La2AgCuO2S2 (space group P-4m2, #115), holes by HSE06+SOC → maximum PF/τ at 300 K 10 ×10¹⁰ W/(m K² s), maximum PF/τ at 600 K 24 ×10¹⁰ W/(m K² s), maximum PF/τ at 900 K 36 ×10¹⁰ W/(m K² s)
Cd2OS (space group Cmc21, #36), conduction electrons by r2SCAN+SOC (remark: The undoped crystal's own electrons and holes change the coefficient by 10 μV/K or more up to 10¹⁸ per cm³ at 600 K and up to 10¹⁹ at 900 K, and the second set's often at heavier doping and lower temperature too. Those values hang on the gap, and on giving electrons and holes the same relaxation time. r2SCAN usually makes a gap too narrow. HSE06 gives these bands a gap of 1.06 eV) → maximum PF/τ at 300 K 1.4 ×10¹⁰ W/(m K² s), maximum PF/τ at 600 K 3.8 ×10¹⁰ W/(m K² s), maximum PF/τ at 900 K 6.9 ×10¹⁰ W/(m K² s)
Mg2SeS (space group R-3m, #166), conduction electrons by HSE06+SOC → maximum PF/τ at 300 K 7.2 ×10¹⁰ W/(m K² s), maximum PF/τ at 600 K 20 ×10¹⁰ W/(m K² s), maximum PF/τ at 900 K 36 ×10¹⁰ W/(m K² s)
Pd(NO3)2 (space group P21/c), electrons by HSE06+SOC (remark: The electrons are so heavy that they may hop rather than move in bands, which the calculation assumes) → maximum PF/τ at 300 K 8.7 ×10¹⁰ W/(m K² s), maximum PF/τ at 600 K 8.4 ×10¹⁰ W/(m K² s), maximum PF/τ at 900 K 7.1 ×10¹⁰ W/(m K² s)
magnesium metagermanate ilmenite, conduction electrons by HSE06+SOC → maximum PF/τ at 300 K 2.4 ×10¹⁰ W/(m K² s), maximum PF/τ at 600 K 6.8 ×10¹⁰ W/(m K² s), maximum PF/τ at 900 K 12 ×10¹⁰ W/(m K² s)
Cs2HfI6 (space group Fm-3m), holes by r2SCAN+SOC → maximum PF/τ at 300 K 19 ×10¹⁰ W/(m K² s), maximum PF/τ at 600 K 45 ×10¹⁰ W/(m K² s), maximum PF/τ at 900 K 57 ×10¹⁰ W/(m K² s)
AgScCr2O8 (space group I-4m2), holes by r2SCAN+SOC (remark: The undoped crystal's own electrons and holes change the coefficient by 10 μV/K or more up to 10¹⁸ per cm³ at 600 K and up to 10¹⁹ at 900 K, and the second set's often at heavier doping and lower temperature too. Those values, of which some even have their sign reversed, hang on the gap, and on giving electrons and holes the same relaxation time. r2SCAN usually makes a gap too narrow. HSE06 gives these bands a gap of 1.73 eV) → maximum PF/τ at 300 K 5.3 ×10¹⁰ W/(m K² s), maximum PF/τ at 600 K 8.9 ×10¹⁰ W/(m K² s), maximum PF/τ at 900 K 8.9 ×10¹⁰ W/(m K² s)
ZrRu3C (space group Pm-3m, #221), conduction electrons by HSE06+SOC → maximum PF/τ at 300 K 0.0088 ×10¹⁰ W/(m K² s), maximum PF/τ at 600 K 0.018 ×10¹⁰ W/(m K² s), maximum PF/τ at 900 K 0.013 ×10¹⁰ W/(m K² s)
δ-magnesium borohydride, conduction electrons by r2SCAN+SOC → maximum PF/τ at 300 K 3.3 ×10¹⁰ W/(m K² s), maximum PF/τ at 600 K 9.1 ×10¹⁰ W/(m K² s), maximum PF/τ at 900 K 17 ×10¹⁰ W/(m K² s)
CoSb2 (space group Pnnm), electrons by HSE06+SOC → maximum PF/τ at 300 K 0.016 ×10¹⁰ W/(m K² s), maximum PF/τ at 600 K 0.20 ×10¹⁰ W/(m K² s), maximum PF/τ at 900 K 0.88 ×10¹⁰ W/(m K² s)
Ca2YBiO6 (space group R3, #146), conduction electrons by HSE06+SOC → peak τ-scaled power factor σS²/τ at 300 K under the constraint abs(S) ≥ 100 μV K⁻¹ 4.1 ×10¹⁰ W/(m K² s)
Sr3Co(CN)3 (space group P63/m), holes by HSE06+SOC → maximum PF/τ at 300 K 20 ×10¹⁰ W/(m K² s), maximum PF/τ at 600 K 25 ×10¹⁰ W/(m K² s), maximum PF/τ at 900 K 25 ×10¹⁰ W/(m K² s)
Nd4O4Se3 (space group Amm2, #38), conduction electrons by r2SCAN+SOC → peak τ-scaled power factor σS²/τ at 300 K under the constraint abs(S) ≥ 100 μV K⁻¹ 17 ×10¹⁰ W/(m K² s)
calcium tellurate (CaTeO4) (space group Pbcn, #60), conduction electrons by HSE06+SOC → maximum PF/τ at 300 K 3.0 ×10¹⁰ W/(m K² s), maximum PF/τ at 600 K 8.3 ×10¹⁰ W/(m K² s), maximum PF/τ at 900 K 14 ×10¹⁰ W/(m K² s)
CaBeB2O5 (space group P21/c), electrons by HSE06+SOC → maximum PF/τ at 300 K 3.3 ×10¹⁰ W/(m K² s), maximum PF/τ at 900 K 19 ×10¹⁰ W/(m K² s)
Mg2ScO2(BO3) (space group Pbam, #55), conduction electrons by r2SCAN+SOC → maximum PF/τ at 300 K 13 ×10¹⁰ W/(m K² s), maximum PF/τ at 600 K 34 ×10¹⁰ W/(m K² s), maximum PF/τ at 900 K 46 ×10¹⁰ W/(m K² s)
Sr7Zr(BO3)6 (space group R-3, #148), conduction electrons by r2SCAN+SOC → maximum PF/τ at 300 K 2.9 ×10¹⁰ W/(m K² s), maximum PF/τ at 600 K 3.4 ×10¹⁰ W/(m K² s), maximum PF/τ at 900 K 3.0 ×10¹⁰ W/(m K² s)
CaTi2O5 (space group C2), holes by r2SCAN+SOC (remark: The holes are so heavy that they may hop rather than move in bands, which the calculation assumes) → maximum PF/τ at 300 K 6.2 ×10¹⁰ W/(m K² s), maximum PF/τ at 600 K 9.1 ×10¹⁰ W/(m K² s), maximum PF/τ at 900 K 11 ×10¹⁰ W/(m K² s)
MgGaAlTe3Se (space group P1, #1), holes by HSE06+SOC → maximum PF/τ at 300 K 10 ×10¹⁰ W/(m K² s), maximum PF/τ at 600 K 28 ×10¹⁰ W/(m K² s), maximum PF/τ at 900 K 40 ×10¹⁰ W/(m K² s)